Computed values

r2SCAN shifted to the HSE06 gap run on 6-MnP4 finished: refractive index at 589 nm (at 23° from a) = 4.13, refractive index at 589 nm (at 45° from b) = 4.27, refractive index at 589 nm (at 20° from c) = 4.50
r2SCAN+rVV10 shifted to the HSE06 gap run on orthorhombic FrPdH in Cmcm finished: refractive index at 589 nm (along a) = 2.59, refractive index at 589 nm (along b) = 2.59, refractive index at 589 nm (along c) = 3.21
r2SCAN shifted to the HSE06 gap run on trigonal SrZrTeO6 in P312 finished: refractive index at 589 nm (across c) = 1.89, refractive index at 589 nm (along c) = 1.78
r2SCAN+rVV10 shifted to the HSE06 gap run on tetragonal Cs2AgHgCl6 in I4/mmm finished: refractive index at 589 nm (across c) = 2.17, refractive index at 589 nm (along c) = 2.40
r2SCAN+U+rVV10 shifted to the HSE06 gap run on Ni3Ge2O5(OH)4 in P31m finished: refractive index at 589 nm (across c) = 1.76, refractive index at 589 nm (along c) = 1.78
r2SCAN+rVV10 shifted to the HSE06 gap run on monoclinic Tl2SnSeS in P21/m finished: refractive index at 589 nm (at 15° from a) = 3.73, refractive index at 589 nm (along b) = 4.10, refractive index at 589 nm (at 36° from c) = 4.12
r2SCAN+rVV10 shifted to the HSE06 gap run on triclinic C24H26N4O4 in P-1 finished: refractive index at 589 nm (at 50° from c) = 1.53, refractive index at 589 nm (at 31° from b) = 1.86, refractive index at 589 nm (nearly perpendicular to the bc plane) = 2.27
r2SCAN+rVV10 shifted to the HSE06 gap run on TlHg3As2Cl3 in Pbcm finished: refractive index at 589 nm (along a) = 2.95, refractive index at 589 nm (along b) = 2.97, refractive index at 589 nm (along c) = 3.05
r2SCAN+rVV10 shifted to the HSE06 gap run on monoclinic C13H9NOS in P21 finished: refractive index at 589 nm (at 30° from a) = 1.60, refractive index at 589 nm (at 35° from c) = 2.21, refractive index at 589 nm (along b) = 2.31
r2SCAN+rVV10 shifted to the HSE06 gap run on monoclinic Cs2PbCeSe4 in P2/m finished: refractive index at 589 nm (along a) = 2.57, refractive index at 589 nm (perpendicular to the ab plane) = 2.59, refractive index at 589 nm (along b) = 2.84
r2SCAN shifted to the HSE06 gap run on tetragonal KSrAsO4·8H2O in I41md finished: refractive index at 589 nm (across c) = 1.52, refractive index at 589 nm (along c) = 1.51
r2SCAN shifted to the HSE06 gap run on orthorhombic Pb2Pa2O7 in Cmmm finished: refractive index at 589 nm (along a) = 2.45, refractive index at 589 nm (along b) = 2.30, refractive index at 589 nm (along c) = 2.32
r2SCAN shifted to the HSE06 gap run on GaMoO4F in P4/nmm finished: refractive index at 589 nm (across c) = 2.02, refractive index at 589 nm (along c) = 1.91
r2SCAN+rVV10 shifted to the HSE06 gap run on orthorhombic Na2MgSe2 in Ibam finished: refractive index at 589 nm (along a) = 2.15, refractive index at 589 nm (along b) = 2.09, refractive index at 589 nm (along c) = 2.16
r2SCAN shifted to the HSE06 gap run on triclinic NaTm(SeO4)2 in P-1 finished: refractive index at 589 nm (at 14° from b) = 1.73, refractive index at 589 nm (at 42° from c) = 1.75, refractive index at 589 nm (at 28° from a) = 1.79
r2SCAN+U shifted to the HSE06 gap run on Rb2UBr2Cl4 in C2/m finished: refractive index at 589 nm (along b) = 1.71, refractive index at 589 nm (along c) = 1.72, refractive index at 589 nm (perpendicular to the bc plane) = 1.74
r2SCAN+rVV10 shifted to the HSE06 gap run on monoclinic Rh2SeSCl2 in Cm finished: refractive index at 589 nm (at 40° from a) = 2.97, refractive index at 589 nm (along b) = 3.52, refractive index at 589 nm (at 13° from c) = 3.56
r2SCAN+rVV10 shifted to the HSE06 gap run on rhombohedral C27H34N6RuSi3 in R3 finished: refractive index at 589 nm (across c) = 1.84, refractive index at 589 nm (along c) = 1.86
r2SCAN+U+rVV10 shifted to the HSE06 gap run on triclinic K2TlTiCl6 in P-1 finished: refractive index at 589 nm (at 19° from b) = 1.81, refractive index at 589 nm (at 40° from a) = 1.83, refractive index at 589 nm (at 58° from a) = 1.85
r2SCAN shifted to the HSE06 gap run on YAsO4 in P21/c finished: refractive index at 589 nm (along b) = 1.84, refractive index at 589 nm (at 26° from c) = 1.85, refractive index at 589 nm (at 11° from a) = 1.91
r2SCAN shifted to the HSE06 gap run on CdPtF6 in P-31c finished: refractive index at 589 nm (across c) = 1.70, refractive index at 589 nm (along c) = 1.72
r2SCAN+rVV10 shifted to the HSE06 gap run on triclinic C24H24N6O8S2Zn in P-1 finished: refractive index at 589 nm (perpendicular to the ac plane) = 1.64, refractive index at 589 nm (at 22° from a) = 1.90, refractive index at 589 nm (at 32° from c) = 2.65
r2SCAN+rVV10 shifted to the HSE06 gap run on C16H18S2 in P-1 finished: refractive index at 589 nm (at 17° from b) = 1.68, refractive index at 589 nm (at 4° from a) = 1.85, refractive index at 589 nm (at 14° from c) = 2.06
r2SCAN shifted to the HSE06 gap run on monoclinic K4Ag3O6 in C2/m finished: refractive index at 589 nm (at 6° from a) = 1.82, refractive index at 589 nm (nearly perpendicular to the ab plane) = 2.22, refractive index at 589 nm (along b) = 2.28
r2SCAN shifted to the HSE06 gap+SOC run on trigonal TlMgAlCl6 in P312 finished: refractive index at 589 nm (across c) = 1.80, refractive index at 589 nm (along c) = 1.83
r2SCAN shifted to the HSE06 gap run on monoclinic Sr2V(PO4)3 in C2/c finished: refractive index at 589 nm (nearly perpendicular to the bc plane) = 2.27, refractive index at 589 nm (along b) = 2.38, refractive index at 589 nm (at 6° from c) = 2.48
r2SCAN shifted to the HSE06 gap run on NaNpF5 in C2/c finished: refractive index at 589 nm (at 3° from c) = 1.42, refractive index at 589 nm (nearly perpendicular to the bc plane) = 1.46, refractive index at 589 nm (along b) = 1.46
r2SCAN+rVV10 shifted to the HSE06 gap run on monoclinic C6H10N2S2 in C2/c finished: refractive index at 589 nm (at 31° from a) = 1.73, refractive index at 589 nm (at 25° from c) = 1.92, refractive index at 589 nm (along b) = 2.24
r2SCAN shifted to the HSE06 gap run on orthorhombic RbNb3O8 in Pmmn finished: refractive index at 589 nm (along a) = 1.97, refractive index at 589 nm (along b) = 2.07, refractive index at 589 nm (along c) = 1.99
r2SCAN+U+rVV10 shifted to the HSE06 gap run on RbLiWBr6 in C2/c finished: refractive index at 589 nm (at 12° from a) = 2.05, refractive index at 589 nm (at 12° from c) = 2.10, refractive index at 589 nm (along b) = 2.13
r2SCAN shifted to the HSE06 gap run on La2Pr2O4Se3 in Amm2 finished: refractive index at 589 nm (along a) = 4.25, refractive index at 589 nm (along b) = 2.39, refractive index at 589 nm (along c) = 2.31
r2SCAN shifted to the HSE06 gap run on monoclinic Sr2V2O7 in C2/m finished: refractive index at 589 nm (at 22° from a) = 1.86, refractive index at 589 nm (along b) = 1.94, refractive index at 589 nm (at 33° from c) = 1.95